Simulation summary

formula & symmetry & case & method & width of the defect's emission band at half its height, at 300 K [eV] & defect's Huang-Rhys factor \\
\hline
beta-InSe & - & substitutional Mg on the In site & the study of a defect (r²SCAN+rVV10, along one configuration coordinate) & 0.33 & 15.5 \\
rutile SnO2 & #136 & substitutional In on the Sn site & the study of a defect (r²SCAN, along one configuration coordinate) & 0.62 & 20.6 \\
Cd4ZnS5 & R3m & Cu on Zn's site & the study of a defect (r²SCAN, along one configuration coordinate) & 0.24 & 7.5 \\